Simulation summary

We ran r2SCAN on Mg3Pt2Al (Fd-3m) and found that its magnitude of C_Q(Al) is 7.25 MHz and its frequency of the uppermost Al NQR line is 2.17 MHz.
When Ba3SrZn2 (P4/mmm) is calculated with r2SCAN, the magnetization is 0.030 T and the spin polarization at E_F is -11 %.
When orthorhombic scandium tin antimonide Sc5Sn2Sb2 (Cmce, #64) is calculated with r2SCAN, the mean Bader basin volume V_Bader of Sc is 13.0 Å³, the mean Bader basin volume V_Bader of Sn is 35.2 Å³ and the mean Bader basin volume V_Bader of Sb is 40.1 Å³.
When LaMoB3 (P21/m) is calculated with r2SCAN, the mean Bader basin volume V_Bader of La is 19.2 Å³, the mean Bader basin volume V_Bader of Mo is 14.0 Å³ and the mean Bader basin volume V_Bader of B is 9.3 Å³.
We ran r2SCAN on non-crystalline S-As (37 at.% As, balance S) (remark: a learned potential made the glass) and found that its static dielectric constant is 9.06.
When trigonal MoSrSbO6 (P-31c, #163) is calculated with r²SCAN+U, the shear modulus is 40.8 GPa, the E-modulus is 107 GPa, the lateral contraction ratio ν is 0.32, the volumetric mass density is 5.13 g/cm3, the B is 83.4 GPa and the universal elastic anisotropy (A_U) is 1.6.
We ran optB88-vdW on FeAl (Pm-3m) and found that its net magnetic moment μ is 0.33 μB per atom.
When monoclinic FeAsO4 (P21/c, #14) is calculated with r²SCAN with the gap of HSE06, with independent particles, the film extinction coefficient at 365 nm is 0.00 and the film RI at 365 nm is 2.07.
We ran PBEsol on tetragonal AlAuGeSe4 (I-4, #82) (in the AuAlSiSe4 lattice) and found that its m_e* is 0.11 m_0.
When the monoclinic bismuth gallium oxide BiGaO3(001) surface (P21/c, #14) (d_slab = 15.1 Å) is calculated with r2SCAN, the calculated band-gap energy is 3.40 eV.
When trigonal Pr2O2Se (0001) with an orthorhombic W2C (101) overlayer is calculated with r²SCAN+rVV10 (remark: this method failed a lab check: work of separation), the ideal work of separation is 2.18 J m-2.
We ran an optimally tuned hybrid with spin-orbit coupling on tetragonal Zn2SeS (P-4m2, #115) and found that its calculated band-gap energy is 3.27 eV.
When monoclinic barium vanadium fluoride BaV2F7 (P21/c, #14) is calculated with HSE06, the calculated band-gap energy is 1.00 eV.
We ran r2SCAN on cubic intermetallic Ba2Ca6Ir (Fm-3m, #225) and found that its log-log slope of magnetic moment versus volume is -0.42 and its B is 14.0 GPa.
We ran HSE06 on tetragonal intermetallic Pd2Pt3Ni2 (I4mm, #107) (in the Co2Pt3Ni2 lattice) and found that its net magnetic moment μ is 0.53 μB per atom.
We ran rMGGAC on hexagonal lanthanum gold aluminum silicide La3AuAl3Si2 (P-62m, #189) and found that its calculated band-gap energy is 0.00 eV.